First-principles data

Within r2SCAN+rVV10, YScAsTe (R3m) is found to have a perceptual lightness L* of 65, a CIELAB a* of 3, a b* value of -1 and a CIE 1976 a,b chroma of 3.